HSE06 predicts that AuAl (Pm-3m) has a ΔEf of -0.2 eV atom⁻¹. Experimentally, AuAl (phase not stated) has a formation enthalpy of -18.5 kcal/mol (298 K).

PBEsol gives CsNa₂TaSeS₃ (Cm) a ΔEf of -1.1 eV atom⁻¹.

PBEsol gives Ba₂PVN₄ (P4mm) (remark: doubtful) a ΔEf of -0.8 eV atom⁻¹.

r2SCAN gives TaNi₂Zn (P4/mmm) a ΔEf of -0.2 eV atom⁻¹.

r2SCAN+U predicts that Zn₂FeTaO₆ (P2₁/m) has a ΔEf of -2.2 eV atom⁻¹.

r2SCAN gives Ce3As2N2 (R-3m) a ΔEf of -1.6 eV atom⁻¹.

r2SCAN gives Zn₃PtO₅ (Pmn2₁) a ΔEf of -1.3 eV atom⁻¹.

HSE06 gives Ba₃PSb (Pmmn) a ΔEf of -1.2 eV atom⁻¹.